Calculations on K2BiSbS4 (P2/m) with r²SCAN+rVV10 yield an energy above hull (E_hull) of 33 meV/atom, a crystal binding energy relative to isolated atoms of 3.31 eV atom⁻¹, a density ρ of 4.25 g cm⁻³ and a formation enthalpy with spin-orbit coupling of -0.828 eV atom⁻¹.